Compound & Symmetry & Functional & Result & experiment \\
\hline
NH4Se2Br3 & C2 & r2SCAN+D4 & density 2.92 g/cm3; decomposition energy ΔEd (compound minus competing phases) 49 meV per atom & - \\
LiNiCr4S8 & F-43m & r2SCAN & density 3.63 g/cm3; decomposition energy ΔEd (compound minus competing phases) 17 meV per atom; cohesive energy per atom 4.13 eV atom⁻¹ & - \\
AgGaSnSe4 & I-4 & r2SCAN & density 5.28 g/cm3; decomposition energy ΔEd (compound minus competing phases) 2 meV per atom; cohesive energy per atom 3.22 eV atom⁻¹ & AgGaSnSe4 (tetragonal): density = 5.419 g/cm³ (calculated from X-ray cell) \\
NaCl-type ScS & - & r2SCAN+rVV10 & density 3.65 g/cm3; decomposition energy ΔEd (compound minus competing phases) 13 meV per atom; cohesive energy per atom 5.78 eV atom⁻¹; Fermi-level density of states 0.51 per eV per atom & density = 3.66 g/cm³ (x-ray) \\